{"formula": "HP-clinoenstatite magnesium metasilicate", "case": "+1% biaxial strain in the (100) plane", "xc": "DFT-r2SCAN", "CBM effective mass [m₀]": 0.42}
{"formula": "Nd3Sb5O12", "sg": "I-43m", "xc": "DFT-r2SCAN", "ΔE_f [eV atom⁻¹]": -2.35}
{"formula": "Ge2S3", "sg": "Pnma", "case": "vacancy on the S sublattice (VS), site 4c at 0.27 0.25 0.71, in the growth that favours it most", "xc": "r2SCAN+rVV10 with HSE06 band edges", "remark": "further charges may be stable", "E_f(q = +2, E_F = E_VBM) [eV]": 0.83, "E_f(q = 0, E_F = E_VBM) [eV]": 0.97}
{"formula": "Y2AgSi3", "sg": "Fmmm", "xc": "DFT-r2SCAN", "unscreened free-carrier plasma energy ħω_p [eV]": 2.79, "minimum unscreened plasma energy over polarizations [eV]": 2.65, "ħω of the lowest plasmon [eV]": 15.36, "solar absorptivity of the opaque material [%]": 49, "fraction of daylight transmitted by a 10-nm-thick film [%]": 24, "bandwidth of hyperbolic dispersion [eV]": 0.00}
{"formula": "Ba2Mg3F10", "sg": "C2/m", "xc": "DFT-r2SCAN", "Ba phonon band center [cm-1]": 100, "Mg phonon band center [cm-1]": 358, "F phonon band center [cm-1]": 278}
{"formula": "C12H12Br2CdN2O2", "sg": "P-1", "case": "vacancy on the H sublattice (VH), site 2i at 0.39 0.61 0.15", "xc": "r2SCAN+rVV10 with HSE06 band edges", "unpaired electron count at charge +1": 0.00, "unpaired electron count at charge 0": 1}
{"formula": "LaFI2", "sg": "P6_3/mmc", "xc": "PET-MAD-S 1.6+D3(BJ) (machine-learned potential)", "lowest zone-center optical phonon frequency (negative if imaginary) [cm-1]": 16.00}
{"formula": "CuGaSe2(110) covered by BeF2(10-11), fit 2", "xc": "r2SCAN+rVV10 with HSE06 band edges", "valence band step from CuGaSe2 to BeF2 [eV]": -6.92, "conduction band step from CuGaSe2 to BeF2 [eV]": 2.79}
{"formula": "BaCuAl2", "sg": "Cmcm", "xc": "DFT-r2SCAN", "maximum ρλ over the transport axes [×10⁻¹⁶ Ω m²]": 24.8}
{"formula": "InTi3S6", "sg": "R-3", "xc": "DFT-r2SCAN", "spectral position of the reflectivity minimum [nm]": 400, "R at the reflectance dip [%]": 21}
{"formula": "Y2CH2", "sg": "P-3m1", "xc": "DFT-r2SCAN", "ΔE_f [eV atom⁻¹]": -0.68}
{"formula": "L10 VIr", "sg": "P4/mmm", "xc": "SG4", "electronic density of states near the Fermi level (within about 0.4 eV) [states/eV per atom]": 1.061}
{"formula": "KGaSiS4", "sg": "I-4", "xc": "DFT-HSE06", "V/N [Å³/atom]": 25.3}
{"formula": "Cs2KNpO5", "sg": "Immm", "xc": "DFT-HSE06", "computed lowest direct bandgap [eV]": 3.07, "computed E_gap with SO coupling [eV]": 2.54, "computed lowest direct energy gap with spin–orbit effects [eV]": 2.68}
{"formula": "Ga2AlNP2", "sg": "I-4m2", "xc": "PET-OMAD-S (machine-learned potential)", "elastic stiffness coefficient c44 [GPa]": 66.11, "VRH Poisson's ratio": 0.288, "calculated Vickers hardness (empirical relation) [GPa]": 7.692, "aggregate compressional wave velocity V_P [km s⁻¹]": 6.567, "polycrystalline transverse sound velocity [km s⁻¹]": 3.586, "Debye characteristic temperature from elastic data [K]": 463.6}
{"formula": "BaPb3Ti4O12", "sg": "Pmm2", "xc": "DFT-r2SCAN", "electric field gradient V_zz at Ba [×10²¹ V/m²]": -2.27, "EFG asymmetry parameter η at the Ba site": 0.28, "magnitude of C_Q(Ba) [MHz]": 13.0, "highest-frequency Ba NQR line [MHz]": 6.57}
{"formula": "Fr2RbCuF6", "sg": "Fm-3m", "xc": "DFT-HSE06", "computed lowest direct bandgap [eV]": 4.30, "computed E_gap with SO coupling [eV]": 4.29}
{"formula": "Hf3SnO8", "sg": "P2", "xc": "DFT-r2SCAN", "highest principal lattice thermal conductivity (LTC) at 300 K from an r2SCAN phonon BTE calculation [W/m-K]": 13.13}
{"formula": "Ti2Ni", "sg": "I4/mcm", "case": "on the lattice of Hf2Ni", "xc": "DFT-PBEsol", "remark": "without LO-TO splitting", "top zone-centre optical mode [cm-1]": 197}
{"formula": "Hg2BeTe3", "sg": "Cmc21", "case": "(010) surface", "xc": "DFT-r2SCAN", "surface energy σ [J/m²]": 0.18}
{"formula": "K2Cr2US6", "sg": "C2/m", "xc": "DFT-r2SCAN", "ratio of bulk to shear moduli (K/G)": 1.88, "compressional wave velocity [km s⁻¹]": 4.38, "S-wave velocity V_S [km s⁻¹]": 2.44, "mean sound velocity v_m [km s⁻¹]": 2.72, "characteristic Debye temperature Θ [K]": 281, "glass limit of κ_lat [W/m-K]": 0.62}
{"formula": "VAlAsO", "sg": "P4/nmm", "case": "(110) slab, top layer half a plane of AlAs, then VO", "xc": "DFT-r2SCAN", "workfunction [eV]": 4.83}
{"formula": "B2 IrAl", "sg": "Pm-3m", "case": "+1.5% biaxial strain in the (111) plane", "xc": "DFT-r2SCAN", "strain energy [meV/atom]": 8.990, "mean biaxial stress (tension positive) [GPa]": 6.981}
{"formula": "CoVTe4", "sg": "Pmn2_1", "xc": "r2SCAN+rVV10", "partial DOS of Co 3d states at E_F per eV and Co atom": 0.20, "partial DOS of V 3d states at E_F per eV and V atom": 0.67, "partial DOS of Te 5s states at E_F per eV and Te atom": 0.007, "partial DOS of Te 5p states at E_F per eV and Te atom": 0.22}
{"formula": "Sc5RuAg4", "sg": "P4/mmm", "xc": "DFT-r2SCAN", "unscreened free-carrier plasma energy ħω_p [eV]": 4.57, "ħω of the lowest plasmon [eV]": 11.38, "Q_LSP (−ε′/ε″) at 633 nm": 0.11, "solar absorptivity of the opaque material [%]": 43, "fraction of daylight transmitted by a 10-nm-thick film [%]": 43, "bandwidth of hyperbolic dispersion [eV]": 0.00}
{"formula": "Ti6C2N", "sg": "C2/m", "xc": "DFT-r2SCAN", "ΔE_f [eV atom⁻¹]": -0.95}
{"formula": "TmBi2O4I", "sg": "P4/mmm", "xc": "DFT-r2SCAN", "K_0 [GPa]": 76}
{"formula": "NiAl12", "sg": "Im-3", "case": "(001) slab, 7.5 Å film", "xc": "DFT (LDA)", "remark": "doubtful: it includes the strain energy of another functional's geometry", "surface energy σ [J/m²]": 1.09}
{"formula": "Fe5Cu", "sg": "Cmmm", "xc": "DFT-r2SCAN", "real part of the dielectric constant at a wavelength of 633 nm": -3.7, "imaginary permittivity ε″ at 633 nm": 17}
{"formula": "SrLa2Hg3", "sg": "P4/mmm", "xc": "PET-OMAD-S (machine-learned potential)", "ΔE_f [eV atom⁻¹]": -0.64}
{"formula": "La4Pt3Sn", "sg": "Pmm2", "xc": "DFT-r2SCAN", "mean Bader charge on lanthanum atoms [e]": 1.47, "mean Bader charge on platinum atoms [e]": -1.57, "mean Bader charge on tin atoms [e]": -1.15}
{"formula": "C22H28F2O9", "sg": "C2", "xc": "r2SCAN+rVV10", "effective hole mass along a direction tilted 5° from the c axis [m₀]": 4.1, "hole mass 5° off the bc-plane normal [m₀]": 16, "hole effective mass along b [m₀]": 20}